Calculated properties

According to r2SCAN, Al2Si7Sr5 (space group #12) has an elastic constant (C46) of 2.6 GPa. At the rVV10 level, C7H3ClN2O2 (space group #2) shows a calculated band gap of 2.5 eV. At the r2SCAN+rVV10 level, Rb3Te4U (space group #13) shows a sizes of spin moments (with spin-orbit coupling, U) of 1.52 μB. According to PBEsol, O7Sc2Ti2 (space group #12) has a calculated band gap of 3.7 eV. At the r2SCAN+rVV10 level, amorphous Ti-Pb-O (cation ratio Ti:Pb = 88:12) (remark: a learned potential made the glass) shows a density of 4.63 g/cm³. According to r2SCAN with spin–orbit coupling, electrons in Na2AgSb (space group Cmcm) (remark: The undoped crystal's own electrons and holes change the coefficient by 10 μV/K or more up to 10¹⁸ per cm³ at 900 K, and the second set's often at heavier doping and lower temperature too. Those values hang on the gap, and on giving electrons and holes the same relaxation time. r2SCAN usually makes a gap too narrow. HSE06 gives these bands a gap of 0.99 eV) has a highest power factor over relaxation time (with a coefficient of at least 100 microvolt per K, 300 K) of 7.7 ×10¹⁰ W/(m K² s). At the r2SCAN level, As3Ca2Cu2 (space group #63) shows an interband ε2 (0.5 eV) of 36, an interband ε2 (0.75 eV) of 17, an interband ε2 (1 eV) of 11, an interband ε2 (1.25 eV) of 7.5, an interband ε2 (1.5 eV) of 6.5 and an interband ε2 (2 eV) of 3.7. According to BEEF-vdW, PZr3 (space group #82) has a density of states within about 0.4 eV of the Fermi level of 0.874 states/eV per atom. At the r2SCAN level, Ca3Rh(CN)3 (space group P63/m) shows a highest phonon frequency of 1814 cm-1, a mean phonon frequency of 434 cm-1, a Debye temperature of the mean phonon frequency of 833 K, a widest phonon gap of 1108 cm-1, a zero point energy of 80.7 meV/atom and an isochoric specific heat at 298 K of 0.618 J/(g K). At the r2SCAN level, NaNbO6Sr3 (space group #167) shows a bulk over shear modulus of 1.77, a longitudinal sound speed of 6.00 km/s, a transverse sound speed of 3.40 km/s, a mean sound speed of 3.78 km/s, a Debye temperature of 461 K and a minimum lattice thermal conductivity of 1.2 W/(m K). According to r2SCAN, In2Pd8S (space group #123) has a states at the Fermi level of 0.31 per eV per atom. According to r2SCAN+rVV10, AcCl8RbSn2 (space group #2) has a field gradient Vzz (Sn) of -16.7 ×10²¹ V/m² and a field gradient's asymmetry (Sn) of 0.02.